DFT results

According to PET-MAD-S 1.6+D3(BJ) (machine-learned potential), KLiSnS2 in C2/m has a cell volume of 513.4 Å³ and a number of formula units Z of 4. At the PBE level, Cs2CuInBr6 in I4/mmm shows a unit cell volume (20 atoms) of 698.6 Å³. According to PET-OMat-S (machine-learned potential), TiRu2NbO8 in Cmmm has a cell volume of 268.8 Å³ and a number of atoms in the cell of 24. At the r2SCAN level, LiCuC2 in P4/mmm shows a unit cell volume (Z = 1) of 54.73 Å³. At the MACE-MPA-0 (machine-learned potential) level, La2ScAlO6 in Fm-3m shows a cell volume of 485.2 Å³ and a number of formula units Z of 4. According to PBEsol, NaLiTe in P4/nmm has a conventional cell volume of 146.4 Å³ and a number of formula units Z of 2. According to PBE, B1 SrTe has a unit cell volume (Z = 4) of 303.9 Å³. At the PET-OMAD-S (machine-learned potential) level, Ga-II in I-43d shows a conventional cell volume (12 atoms) of 212.5 Å³ and a volume per atom of 17.71 Å³. According to r2SCAN, ZnAlAsSe in R3m has a volume of the unit cell (hexagonal axes) of 273.5 Å³ and a number of atoms in the cell of 12. According to HSE06, La2ScCu in P4mm has a unit cell volume of 110.3 Å³ and a number of atoms in the cell of 4. According to rSCAN, InAl2NAs2 in I-4m2 has a conventional cell volume of 228.6 Å³ and a number of atoms in the cell of 12. According to PET-OMat-S (machine-learned potential), Fe4CoPd3 in P4/mmm has a cell volume V of 105.9 Å³, a number of atoms in the cell of 8 and a volume per atom of 13.23 Å³.